MnH2Br4 (P-1); r²SCAN+U+rVV10; spacing between the uppermost valence band and the next one of like spin: 0.60 eV